Calculated properties

compound	space group	case	functional	result
monoclinic AuNbS₃	No. 11	2D slab, 2 layers thick	HSE06+D3	cleavage energy 0.38 J/m²
tetragonal Hf₅Te₄	No. 87	-	DFT-r2SCAN	width of the hyperbolic range of photon energy 0.00 eV; chroma C* 8; lightness L* 72; redness a* 1; yellowness b* 8; least plasma energy over polarisations 2.70 eV
gillespite-type SrCrSi₄O₁₀	-	-	r2SCAN+U	shear modulus 37.7 GPa; Young's modulus 100 GPa; Poisson ratio 0.33; density 3.14 g/cm³; hydrostatic bulk modulus 91.8 GPa; universal anisotropy index 1.4
BaMnSi2S6	C2/c	-	DFT-r2SCAN	calculated least direct gap 2.43 eV
2H-aluminum monophosphide(213̄0)	-	-	r2SCAN+rVV10	surface energy 1.08 J/m²
monoclinic Ba₃Sr₂Pt₂	No. 12	-	DFT-r2SCAN	electrons per atom (filled shells, Ba 5p) 6.0; band centre from the Fermi level (filled shells, Ba 5p) -14.40 eV; electrons per atom (filled shells, Pt 5d) 9.5; band centre from the Fermi level (filled shells, Pt 5d) -2.86 eV
La2SnSi	Amm2	-	DFT-r2SCAN	states at the Fermi level per eV per atom of its element (La 5d) 0.97; states at the Fermi level per eV per atom of its element (La 4f) 0.082; states at the Fermi level per eV per atom of its element (Sn 5s) 0.012; states at the Fermi level per eV per atom of its element (Sn 5p) 0.25; states at the Fermi level per eV per atom of its element (Si 3p) 0.24
NaLaGa4S8	Fddd	-	DFT-r2SCAN	mean Bader basin volume (Na) 10.2 Å³; mean Bader basin volume (La) 21.5 Å³; mean Bader basin volume (Ga) 12.3 Å³; mean Bader basin volume (S) 29.4 Å³
rhombohedral GaMoF₆	No. 148	T/K = 300	r2SCAN+U	cubic forces at classical thermal displacements percent of harmonic 18; four phonon percent of heat carrying phonons scattering 9; tunnelling percent of conductivity 3
tetragonal Mg₂CdZnO₄	No. 121	-	DFT-r2SCAN	elastic constant (C11) 154 GPa; elastic constant (C12) 114 GPa; elastic constant (C13) 114 GPa; elastic constant (C33) 141 GPa; elastic constant (C44) 62.9 GPa; elastic constant (C66) 61.3 GPa
cubic Cs₂NaLuAt₆	No. 225	-	r2SCAN+rVV10	energy above hull 25 meV/atom; density 6.08 g/cm³; formation energy with spin-orbit coupling -1.265 eV/atom
orthorhombic Sr₂PdBi₃	No. 25	-	r2SCAN+rVV10	states at the Fermi level per eV per atom of its element (Sr 4d) 0.17; states at the Fermi level per eV per atom of its element (Pd 4d) 0.17; states at the Fermi level per eV per atom of its element (Bi 6s) 0.027; states at the Fermi level per eV per atom of its element (Bi 6p) 0.35